First-principles data

DFT (r2SCAN) run on MgCdHg2Te4 (#156) finished: electron effective mass m* = 0.04 m₀
r2SCAN+rVV10 run on K3NaMgCl6 (#167) finished: electron density-of-states effective mass = 0.43 m₀, effective DOS Nc (T = 300 K) = 7e+18 cm⁻³, energy separation to the next conduction band = 1.46 eV, hole eff. mass = 8.0 m₀, valence-band density-of-states effective mass = 20 m₀, effective valence band density of states (300 K) = 2.2e+21 cm⁻³
HLE17 run on CrB-type ZrSi, uniaxial strain ε = +2.4% along [010] finished: density of states within about 0.2 eV of the Fermi energy = 0.311 states/eV per atom, mean carrier speed at the Fermi energy = 4.670 10⁵ m/s
r2SCAN+rVV10 run on BaCrTe3 (#57) finished: number of electrons in occupied 5p states per Te atom = 4.7, centroid of the occupied Te 5p PDOS (EF = 0) = -2.78 eV
DFT-PBEsol run on ZrReS4, neutral rhenium on the zirconium site in a sheet, supercell size: 36 atoms finished: calculated highest occupied to lowest unoccupied eigenvalue gap = 0.000 eV
DFT (r2SCAN) run on Ba3FeN3 (#176) finished: net magnetic moment μ = 0.00 Bohr magnetons per atom
DFT (r2SCAN) run on Ce2NHCl2 (#72) finished: heat of formation = -2.04 eV per atom
r2SCAN+rVV10 run on MnTaTe4 (#12) finished: magnitude of the Mn spin magnetic moment with spin-orbit coupling = 3.92 μB, magnitude of the Ta spin magnetic moment with spin-orbit coupling = 0.36 μB, net spin moment μS from a spin-orbit calculation = 4.09 μB per formula unit
DFT (r2SCAN) run on Zn2PtO4 (#74) finished: E above hull = 13 meV per atom, cohesion energy = 4.07 eV per atom, ρ = 8.28 g/cc, formation energy with SOC = -1.233 eV per atom
r2SCAN+U shifted to the HSE06 gap run on Sc3VO6 (R-3) finished: E_onset (direct absorption, α = 1/μm) = 3.12 eV, calculated absorption onset energy minus bandgap = 0.19 eV, E_onset (direct absorption, α = 10/μm) = 5.48 eV, α_direct at λ = 589 nm = 0.00 per μm, limiting efficiency of a 0.5-micrometre-thick solar cell based on the direct absorption spectrum = 2.5 %
DFT (r2SCAN) run on YNiAuIn (#216) finished: number of electrons in occupied 4d states per Y atom = 2.3, centroid of the occupied Y 4d PDOS (EF = 0) = -2.78 eV, number of electrons in occupied 3d states per Ni atom = 9.0, centroid of the occupied Ni 3d PDOS (EF = 0) = -1.30 eV, number of electrons in occupied 5d states per Au atom = 9.5, centroid of the occupied Au 5d PDOS (EF = 0) = -5.24 eV
DFT (r2SCAN) run on a-O66.67Ge33.33, interstitial potassium atom, site-averaged (remark: the same calculation in HSE06 failed its lab check; a learned potential made the glass; only 3 of 6 sites gave a value) finished: (+/0) charge transition level above the VBM = 4.09 eV
r2SCAN+rVV10 run on Na2BaS2 (#164) finished: number of electrons in occupied 5p states per Ba atom = 6.0, occupied Ba 5p band center relative to the valence band maximum = -11.49 eV, number of electrons in occupied 3p states per S atom = 5.4, occupied S 3p band center relative to the valence band maximum = -0.68 eV
r2SCAN+rVV10 run on Pnma Ir2Si(001) on Cmcm Y3Ge4(001) finished: interfacial work of separation = 3.62 J/m2, shortest interatomic distance across the interface = 2.44 Å, work function of the film minus that of the substrate = 2.23 eV
DFT-PBEsol run on LiFeF4 (#65), uniaxial strain ε = -0.8% along [100] finished: net magnetic moment μ = 0.00 Bohr magnetons per atom
r2SCAN+U run on LiCr2P3O10 (#11) finished: net magnetic moment μ = 0.00 Bohr magnetons per atom
DFT (r2SCAN) run on Lu3Al (#194), (20-21) surface finished: specific surface energy = 1.18 J/m2
DFT (r2SCAN) run on Fe14CoGa (#65) finished: heat of formation = -0.06 eV per atom
DFT (r2SCAN) run on Mg2AgSn (#123) finished: optical reflectivity R at 450 nm = 70 %, optical reflectivity R at 550 nm = 67 %, optical reflectivity R at 633 nm = 61 %, optical reflectivity R at 650 nm = 62 %
DFT (r2SCAN) run on SrMg2Cu2 (#139) finished: heat of formation = -0.05 eV per atom
r2SCAN+U run on BaCo2(PO4)2·H2O (#5) finished: distance between the nearest hydrogen and oxygen atoms = 0.97 Å, distance between the nearest phosphorus and oxygen atoms = 1.53 Å, distance between the nearest cobalt and oxygen atoms = 2.03 Å, distance between the nearest barium and oxygen atoms = 2.76 Å
DFT (r2SCAN) run on YNi2GeP (#107) finished: interband ε2 at 3 eV = 11, interband ε2 at 5 eV = 8.6
r2SCAN+rVV10 run on Sr6Bi2SbN (#14) finished: effective mass of holes along c* = 1.1 m₀, effective mass of holes in the b direction = 2.2 m₀, hole effective mass along a = 3.2 m₀
HISS run on PtAg2Cu3 (#10) finished: density of states within about 0.2 eV of the Fermi energy = 0.215 states/eV per atom
hybrid DFT (HSE06) run on AgCd2InS4 (I-42m), S vacancy finished: (2+/0) charge transition level above the VBM = 0.80 eV, (2+/0) charge transition level below the CBM = 0.96 eV
PET-OMat-S (machine-learned potential) run on ZnNiP (#216) finished: lowest Γ-point phonon frequency excluding acoustic modes (imaginary reported as negative) = 133.0 cm-1
r2SCAN + SOC run on β-AgGaO2 (remark: The undoped crystal's own electrons and holes change the coefficient by 10 μV/K or more up to 10¹⁹ per cm³ at 600 K and up to 10²⁰ at 900 K, and the second set's often at heavier doping and lower temperature too. Those values, of which some even have their sign reversed, hang on the gap, and on giving electrons and holes the same relaxation time. r2SCAN usually makes a gap too narrow. HSE06 gives these bands a gap of 1.78 eV; The holes are so heavy that they may hop rather than move in bands, which the calculation assumes) finished: intrinsic electrical conductivity in the a direction divided by the relaxation time at 600 K = 0.032 ×10¹⁸ per Ω m s, intrinsic electrical conductivity in the a direction divided by the relaxation time at 900 K = 0.42 ×10¹⁸ per Ω m s, undoped electrical conductivity over relaxation time along the b axis at 600 K = 0.046 ×10¹⁸ per Ω m s, undoped electrical conductivity over relaxation time along the b axis at 900 K = 0.58 ×10¹⁸ per Ω m s, relaxation-time-normalized electrical conductivity of the undoped crystal parallel to the c axis at 600 K = 0.036 ×10¹⁸ per Ω m s, relaxation-time-normalized electrical conductivity of the undoped crystal parallel to the c axis at 900 K = 0.47 ×10¹⁸ per Ω m s
DFT (r2SCAN) run on GeB4O7 (#31) finished: elastic modulus c44 = 103 GPa, elastic modulus c55 = 119 GPa, elastic modulus c66 = 130 GPa
DFT (r2SCAN) run on SrZrTeO6 (#163) finished: B0 = 95 GPa
DFT-PBE run on α-quartz-type GaAsO4 (P3121) finished: B0 = 34 GPa
DFT (r2SCAN) run on Ba2YPuO6 (#12) finished: magnitude of the Pu spin magnetic moment with spin-orbit coupling = 2.55 μB
DFT (r2SCAN) run on beta-BaP2O6, T/K = 600 finished: 50% quantile of the κL-weighted phonon frequency distribution = 93 cm-1, 90% quantile of the κL-weighted phonon frequency distribution = 866 cm-1